Simulation summary

ScSb3Te6 [C2/m] / r²SCAN+rVV10 / ΔEf: -0.46 eV atom⁻¹
Y2Cu2Ga3 [C2/m] / r²SCAN / electric field gradient (EFG) Vzz at yttrium nuclei: 2.17 ×10²¹ V/m² / η of the EFG at Y: 0.60 / electric field gradient (EFG) Vzz at copper nuclei: 2.71 ×10²¹ V/m² / η of the EFG at Cu: 0.99 / Cu quadrupolar coupling magnitude: 14.4 MHz / highest-frequency Cu NQR line: 8.29 MHz
La2O2(SeO4) [C2/c], at a temperature of 600 K / r²SCAN / lattice thermal conductivity along the a axis within a single 100 nm grain: 1.3 W m-1 K-1 / κL along b in a single 100 nm grain: 2.0 W m-1 K-1 / intragranular κ_lat along the c axis (grain size 100 nm): 2.1 W m-1 K-1
CaRh6Bi4 [P-6m2] / r²SCAN / bulk modulus B: 134 GPa
Rb4Ce3US8 [R-3m] / r²SCAN+rVV10 / 5f-projected electron count per U site in the occupied bands: 3.2 / VBM-referenced center of mass of the occupied U 5f partial DOS: -0.18 eV / 3p-projected electron count per S site in the occupied bands: 4.8 / VBM-referenced center of mass of the occupied S 3p partial DOS: -3.51 eV
Ti4FePt5 [P4/mmm] / r²SCAN / 3d-projected electron count per Ti site in the occupied bands: 2.8 / EF-referenced center of mass of the occupied Ti 3d partial DOS: -2.56 eV / 3d-projected electron count per Fe site in the occupied bands: 6.6 / EF-referenced center of mass of the occupied Fe 3d partial DOS: -3.12 eV / 5d-projected electron count per Pt site in the occupied bands: 8.9 / EF-referenced center of mass of the occupied Pt 5d partial DOS: -4.15 eV
La2MgZn6 [P-3m1] / r²SCAN / elastic tensor component C11: 75.8 GPa / elastic tensor component C12: 45.8 GPa / elastic tensor component C13: 51.1 GPa / elastic tensor component C33: 97.6 GPa / elastic tensor component C44: 26.9 GPa / elastic tensor component C14: 17.8 GPa
CuGe3P4 [Pmn2_1] / r²SCAN / σ_abs/V for a small spherical nanoparticle in water at λ = 400–700 nm: 8.7 μm²/μm³ / σ_abs/V for a small spherical nanoparticle in water at λ = 700–1350 nm: 6.0 μm²/μm³
Cu2CdSiSe4 [Pmn21], Si vacancy / r²SCAN with HSE06 band edges (remark: further charges may be stable) / number of unpaired electrons in the +2 charge state: 0.00 / number of unpaired electrons in the +1 charge state: 1 / number of unpaired electrons in the 0 charge state: 2 / number of unpaired electrons in the -2 charge state: 0.00 / number of unpaired electrons in the -3 charge state: 1
Ca2Ge0.5Si0.5O4 [Pnma], random alloy / HSE06 / calculated SOC-corrected band gap: 5.62 eV / calculated Eg^dir: 5.80 eV / calculated band gap bowing parameter: 0.31 eV
gallium(III) arsenate [C222_1] / AFQMC on cohesion (against r²SCAN) / auxiliary-field quantum Monte Carlo correction to the cohesive energy: 0.04 eV atom⁻¹
1111-type CaFeAsF / r²SCAN and PBEsol+U / strongest IR peak position: 257 cm-1 / intensity of the strongest IR band: 520 km/mol / total IR intensity: 1302 km/mol / highest polar LO phonon frequency: 417 cm-1
Nb4O5 (100)/CuAlS2 (101) junction / r²SCAN+rVV10 / minimum distance across the interface d_min: 1.74 Å / interface dipole barrier: -0.574 eV
V3GeN [Cmcm] / r²SCAN / unscreened free-electron (Drude) plasma energy: 3.51 eV / smallest principal Drude plasma energy ħω_p: 3.35 eV / lowest bulk plasmon energy: 20.09 eV / LSPR quality factor −ε′/ε″ (λ = 633 nm): 0.20 / solar absorptivity of the opaque material: 40 % / luminous transmittance of a 10 nm thick film: 22 %
Sr5(PO4)3F [P63/m], O 1s core level / HSE06 / core-level binding energy referenced to the VBM: 527.39 eV
Rb(O2)F2 [P-1] / HSE06 / calculated Eg^dir: 2.36 eV
Cs2CaTa2O7 [I4/mmm] / HSE06 / calculated band gap Eg: 3.56 eV
Ca4RuO6 [R-3c] / GGA-PBEsol / average DOS within approximately ±0.4 eV of the Fermi level: 0.293 states/eV per atom / spin polarisation near the Fermi level: -75.24 % / largest atomic spin magnetic moment: 1.344 Bohr magnetons
ScPdGa5 [P4/mmm] / MS1 / ΔEf: -0.56 eV atom⁻¹
Ga5Si [P-62m], keeping the Al5Si lattice / GGA-PBEsol (remark: doubtful) / ρλ along the c-axis: 4.730 10⁻¹⁶ Ω m²
LiRuIn2 [Fm-3m], (100) face, half a plane of In termination above LiRu / r²SCAN / half the trace of the surface stress tensor (tensile positive): 1.1 N/m
Cs5Br3I2 [C2/m], neutral I self-interstitial (I_i), 30-atom simulation cell, with respect to the elemental phases / SevenNet-0 (machine-learned potential) (remark: doubtful: it relaxed to a cell whose proportions differ from the given one's by over 8%) / E_form: -0.11 eV
Sc2MgHf [P4/mmm] / r²SCAN / calculated band gap Eg: 0.00 eV
ZrTiSnS6 [P3m1], under uniaxial strain of +2% in the [11-20] direction, other dimensions fixed / r²SCAN+D3(BJ) / E_strained − E_unstrained: 3.740 meV per atom / uniaxial tensile stress (negative in compression): 2.706 GPa
SrAg2In5 [Immm] / r²SCAN / color coordinate L*: 89 / color coordinate a*: -1 / CIELAB b*: 5 / C*ab: 5
C4Cl3CoO4Pb [R3], on the lattice of C4Cl3CoO4Ge / rev-vdW-DF2 / conduction-band effective mass: 1.90 m0
MoTi deposited on a-Al2O3 / r²SCAN with HSE06 band edges (remark: a learned potential made the glass; doubtful) / p-SBH: 4.56 eV
ScTaAl2 [Pmmm] / r²SCAN / average net Bader charge per Sc atom: 1.23 e / average net Bader charge per Ta atom: -0.46 e / average net Bader charge per Al atom: -0.39 e
Mg2GeO4 (magnesium orthogermanate) [Pnma], Sm on the Mg site, 4c position, (x, y, z) = (0.22, 0.25, 0.49), growth chemical potentials minimizing the defect's E_form / r²SCAN with HSE06 band edges / defect formation energy at the valence band maximum (q = +1): -2.23 eV / defect formation energy at the valence band maximum (q = -1): 7.56 eV
LiScIrP [F-43m] / r²SCAN / cell volume per atom: 14.0 Å³ per atom
MgCuSn [F-43m] / RPA@r²SCAN / ΔEf: -0.21 eV atom⁻¹
Ta4Rh5 [I4/mmm] / r²SCAN / intraband plasma frequency: 2.93 eV / RMS Fermi velocity: 2.53 ×10⁵ m/s / electrical resistivity times electron MFP: 16.1 ×10⁻¹⁶ Ω m² / minimum plasma energy ħω_p: 2.67 eV / highest plasma frequency ωp in any direction: 3.38 eV / product of resistivity and electron mean free path along the most favourable axis: 12.1 ×10⁻¹⁶ Ω m²